Simulation summary

With DFT (r2SCAN), we obtain for LiScAgAl [I-4m2] a unit cell volume (Z = 2) of 134.6 Å³ and a volume per atom of 16.83 Å³.

With DFT (r2SCAN), we obtain for HfTi3 [P63/mmc] a unit cell volume of 148.7 Å³, a number of formula units Z of 2 and a volume per atom of 18.59 Å³.

With MACE-MPA-0 (machine-learned potential), we obtain for MgMn6Ga6 [P6/mmm] a unit cell volume of 192.5 Å³ and a number of formula units Z of 1.

With r2SCAN+rVV10, we obtain for Lu2Bi2In2S9 [P2_1/m] a unit cell volume (30 atoms) of 722.1 Å³ and a volume per atom of 24.07 Å³.

Calculations on B2NP [P3m1] with PET-OMat-S (machine-learned potential) yield a unit cell volume (4 atoms) of 35.20 Å³.

With r2SCAN+rVV10, we obtain for RbAgZnTe2 [Cmme] a unit cell volume of 650.2 Å³ and a number of atoms in the cell of 20.

With DFT (r2SCAN), we obtain for Ru2CuAl [Pmmm] a unit cell volume (Z = 1) of 51.86 Å³ and a volume per atom of 12.97 Å³.

With DFT-LDA, we obtain for LiCoSc2 [Fm-3m] a unit cell volume of 243.6 Å³ and a number of formula units Z of 4.

Calculations on YNbO4 [P21] with SevenNet-0+D3(BJ) (machine-learned potential) yield a unit cell volume of 146.6 Å³ and a number of atoms in the cell of 12.

Calculations on rocksalt CsCl with DFT-LDA yield a unit cell volume (Z = 4) of 305.4 Å³.

With DFT (r2SCAN), we obtain for La9O9(O3)(O2)4 [Cm] a unit cell volume (58 atoms) of 899.6 Å³.

Calculations on LiICl2 [P6_3/mmc] with DFT (PBEsol) yield a unit cell volume of 211.5 Å³, a number of formula units Z of 2 and a volume per atom of 26.44 Å³.

With r2SCAN+rVV10, we obtain for C13H24N2O [P2/c] a unit cell volume of 600.0 Å³ and a number of formula units Z of 2.

Calculations on HfMoN2 [P-3m1] with DFT (PBE) yield a unit cell volume (4 atoms) of 44.04 Å³.

With DFT (r2SCAN), we obtain for Pd2ZrIn [Fm-3m] a unit cell volume of 285.0 Å³, a number of atoms in the cell of 16 and a volume per atom of 17.81 Å³.

With RPBE, we obtain for Ba2TiMnO6 [P4/mmm] (remark: not the ground state) a unit cell volume (10 atoms) of 130.6 Å³.